DFT results

r²SCAN+rVV10 gives a tetragonal PrOI (001)/cubic LaAlO$_3$ (110) stack a work of separation of 0.26 J/m², a shortest distance across of 3.08 Å and an interface dipole of -0.03 eV.
r2SCAN predicts that ZrBiBaNaO$_6$ (F$\bar{4}$3m) has an energy above hull of 36 meV/atom, a cohesive energy of 5.21 eV/atom, a density of 6.41 g/cm³ and a formation energy with spin-orbit coupling of -2.352 eV/atom.
r²SCAN+U gives monoclinic CrBiO$_3$ a mean Bader basin volume (Bi) of 17.1 Å³, a mean Bader basin volume (Cr) of 7.6 Å³ and a mean Bader basin volume (O) of 11.6 Å³.
r²SCAN+rVV10 predicts that Sn$_2$ZnCdAs$_4$ (I$\bar{4}$) has a shear modulus of 29.9 GPa, a Young's modulus of 77.2 GPa, a Poisson ratio of 0.29, a density of 5.61 g/cm³, a hydrostatic bulk modulus of 61.0 GPa and a universal anisotropy index of 0.68.